* orthorhombic ZrMoS4 in Pmmn, orthorhombic, +3.6% uniaxial strain along [100]: r2SCAN+D3(BJ) longest distance from Mo to its first shell of neighbours 2.444 Å, mean transverse strain -1.103 %